r²SCAN predicts that Hf9W4S [P63/mmc] has a states at the Fermi level of 0.74 per eV per atom.
r²SCAN predicts that InIrNiMg [F-43m] has a states at the Fermi level of 0.36 per eV per atom.
r²SCAN predicts that CrAl7 [Fm-3m] has a states at the Fermi level of 0.39 per eV per atom.
r²SCAN gives RuY2LaCa [P4/mmm] a states at the Fermi level of 0.75 per eV per atom.